InPd$_{2}$Ca$_{2}$ [No. 15] by r2SCAN, harmonic, at constant volume -> harmonic heat capacity C$_{V}$ at 298 K (r2SCAN) 120.5 J/(mol K)